Simulation summary

formula & space group & case & functional & remark & result \\
\hline
LuRb$_{3}$F$_{6}$ & C2/m & - & hybrid DFT (HSE06) & - & theoretical E$_{g}$^dir 8.03 eV; theoretical band-gap energy (incl. SOC) 7.84 eV; theoretical direct gap E$_{g}$,dir with spin-orbit coupling included 7.84 eV \\
CsNa3PbO4 & P-1 & - & DFT (r2SCAN) & - & shortest Pb–O distance 2.07 Å; shortest Na–O distance 2.24 Å; shortest Cs–O distance 3.08 Å \\
Zn$_{8}$Ag$_{3}$Y & P3m1 & - & DFT (r2SCAN) & - & ε$_{2}$^inter(0.5 eV) 111; ε$_{2}$^inter(0.75 eV) 56; ε$_{2}$^inter(1 eV) 63; ε$_{2}$^inter(1.25 eV) 42; ε$_{2}$^inter(1.5 eV) 32; ε$_{2}$^inter(2 eV) 23 \\
CuAu4Al & Cmmm & - & DFT (r2SCAN) & - & average volume of copper atoms by Bader partitioning 11.8 Å^3; average volume of gold atoms by Bader partitioning 21.3 Å^3; average volume of aluminum atoms by Bader partitioning 6.0 Å^3 \\
CrMnP & P-62m & - & DFT (r2SCAN) & - & site-projected magnetic moment of Cr -2.02 μ_B; site-projected magnetic moment of Mn 3.62 μ_B \\
Be$_{2}$SeS(102) surface & I$\bar{4}$2d & terminated by Be$_{2}$SeS over Be$_{2}$SeS, from the bulk band edges & DFT (r2SCAN) & - & surface ionisation energy 6.41 eV \\
antiferrodistortive TiSrO$_{3}$ & - & substitutional Ge on the Ti site (GeTi), 1 of 8 replaced & DFT (r2SCAN) & - & substitution energy 4.80 eV \\
NpCuSr$_{2}$O$_{6}$ & C2/m & - & r2SCAN+U & - & main component V$_{zz}$ of the EFG tensor at Sr -3.15 ×10²¹ V/m²; η$_{Q}$(Sr) 0.17; abs(C$_{Q}$) for Sr 23.2 MHz; highest Sr NQR frequency 3.86 MHz; main component V$_{zz}$ of the EFG tensor at Cu -15.4 ×10²¹ V/m²; η$_{Q}$(Cu) 0.06 \\
CrWY$_{2}$C$_{3}$ & Cm & - & DFT (r2SCAN) & - & Curie point 189 K; T$_{MF}$ 257 K; Θ$_{CW}$ 257 K; magnon band width 214 meV \\
Ag$_{2}$TlPO$_{4}$ & I222 & - & DFT (r2SCAN) & - & hole effective mass along b 0.81 m_e; c-axis hole effective mass 1.6 m_e; m$_{h}$* (∥ a) 2.7 m_e \\
Pt$_{3}$RuCa$_{2}$Si$_{4}$ & P$\bar{4}$m2 & - & DFT (r2SCAN) & - & ruthenium 4d occupation number per atom 7.6; centroid of the occupied Ru 4d PDOS (E$_{F}$ = 0) -2.54 eV; platinum 5d occupation number per atom 9.0; centroid of the occupied Pt 5d PDOS (E$_{F}$ = 0) -4.53 eV; silicon 3p occupation number per atom 3.0; centroid of the occupied Si 3p PDOS (E$_{F}$ = 0) -4.04 eV \\
amorphous Hf$_{17.6}$W$_{11.8}$O$_{70.6}$ & - & - & r2SCAN+rVV10 & a learned potential made the glass; the cells have voids & 300 K min. thermal conductivity (Cahill-Pohl) 0.69 W/(m·K); Cahill-Pohl lower limit to the thermal conductivity at high T 0.73 W/(m·K); compressional wave velocity 3.68 km s⁻¹; shear wave speed 2.05 km s⁻¹ \\
Fe$_{2}$B(101) on Pt$_{2}$Si(112) & - & - & r2SCAN+rVV10 & - & interfacial work of separation 3.44 J m-2; shortest film–substrate distance 2.19 Å; work function difference (Fe$_{2}$B minus Pt$_{2}$Si) -1.14 eV \\
FeV$_{3}$Hf$_{2}$ & P6$_{3}$/mmc & - & DFT (r2SCAN) & - & density of states at the Fermi level with spin-orbit coupling 0.78 per eV per atom; atomization energy per atom with SOC 5.19 eV/atom \\
K$_{3}$B$_{12}$H$_{12}$I & R$\bar{3}$m & electrons in the conduction band & HSE06 + SOC & - & S at carrier concentration 1e+18 cm⁻³ and T = 300 K -385 μV/K; S at carrier concentration 1e+19 cm⁻³ and T = 300 K -196 μV/K; S at carrier concentration 1e+20 cm⁻³ and T = 300 K -60 μV/K \\
InSc$_{2}$Se & P6$_{3}$/mmc & - & DFT (r2SCAN) & - & cell volume per atom 22.5 Å3/atom \\
ZnPbBP$_{2}$O$_{9}$ & P$\bar{1}$ & - & hybrid DFT (HSE06) & - & magnitude of the largest O magnetic moment within atomic spheres 0.60 μ_B \\
amorphous Y$_{13.5}$Zr$_{13.1}$La$_{10.8}$O$_{62.6}$ & - & - & r2SCAN+rVV10 & a learned potential made the glass; this method failed its lab check; its conductivities tend to be low & thermal conductivity at 300 K from Allen-Feldman theory 0.853 W/(m·K); thermal diffusivity at 300 K 0.371 mm²/s \\
SnInCoLa$_{2}$ & P4/mmm & - & DFT (r2SCAN) & - & resistivity–mean free path product along the worst axis 31.0 ×10⁻¹⁶ Ω m² \\
Ca2OsIO6 & C2/m & 189Os Mössbauer spectrum & DFT (r2SCAN) & - & δ(Os) relative to the ¹⁸⁹Ir source -1.74 mm/s \\
Ba$_{3}$V$_{2}$O$_{18}$P$_{4}$ & P$\bar{1}$ & - & r2SCAN + SOC & - & SOC-corrected r2SCAN band gap 1.99 eV \\
Na2NpPuS4 & P2/m & - & DFT (r2SCAN) & - & energy above the ground-state hull 0.0 meV per atom; E$_{coh}$ 4.64 eV/atom; density ρ 5.68 g/cm^3; formation energy with SOC -1.891 eV/atom \\
HfBaN$_{2}$ & P4/nmm & - & DFT (r2SCAN) & - & shortest Hf–N distance 1.98 Å; shortest Ba–N distance 2.77 Å \\
HfTiO4 & P2/c & (11-1) surface & DFT (r2SCAN) & - & surface ionisation energy 7.41 eV \\
N$_{3}$Cl & Cmc2$_{1}$ & at 4 GPa & DFT (r2SCAN) & - & theoretical minimum direct band gap 2.360 eV \\
Nb5Pd & Cmmm & - & DFT (r2SCAN) & - & ε$_{2}$^inter(3 eV) 17; ε$_{2}$^inter(5 eV) 14 \\
iseite (Mo$_{3}$Mn$_{2}$O$_{8}$) & - & - & r2SCAN+U & - & vibrational free energy F$_{vib}$ at T = 50 K 71 meV per atom; vibrational free energy F$_{vib}$ at T = 100 K 70 meV per atom; vibrational free energy F$_{vib}$ at T = 200 K 62 meV per atom; vibrational free energy F$_{vib}$ at T = 298 K 48 meV per atom; vibrational free energy F$_{vib}$ at T = 600 K -31 meV per atom; vibrational free energy F$_{vib}$ at T = 1000 K -190 meV per atom \\
Ba4LuAu7F32 & P1 & - & hybrid DFT (HSE06) & - & theoretical E$_{g}$^dir 4.40 eV; theoretical band-gap energy (incl. SOC) 4.22 eV \\
Zr$_{3}$AlN$_{2}$ & P6$_{3}$/mmc & - & DFT (r2SCAN) & - & density ρ 6.11 g/cm^3; energy above the convex hull of competing phases 46 meV per atom; E$_{coh}$ 6.48 eV/atom; N(E$_{F}$) 0.39 per eV per atom \\
WTaCa$_{2}$O$_{6}$ & P2$_{1}$/c & - & r2SCAN+U & - & incompressibility 177 GPa \\
chalcopyrite-ordered Ga$_{2}$SbAs & - & - & r2SCAN+rVV10 & - & sum of the elastic compliance constants s$_{11}$ and s$_{12}$ at 0 K 9.44 1/TPa; 0 K compliance matrix element S$_{13}$ -4.21 1/TPa; 0 K compliance matrix element S$_{33}$ 13.7 1/TPa \\
C12H17N4O6P & Pmn21 & - & r2SCAN+rVV10 & - & oxygen 2p occupation number per atom 4.9; centroid of the occupied O 2p PDOS (E$_{VBM}$ = 0) -2.38 eV; nitrogen 2p occupation number per atom 3.8; centroid of the occupied N 2p PDOS (E$_{VBM}$ = 0) -5.45 eV \\